Task: estimate the DFT-r2SCAN result for FrVN₂ in Fd3̄m, No. 227.
Answer: electron density of states mass 0.70 m_e, effective density of conduction states at 300 K 1.5e+19 per cm³, distance to the next conduction band 0.00 eV, hole mass 0.33 m_e, hole density of states mass 2.9 m_e and effective density of valence states at 300 K 1.2e+20 per cm³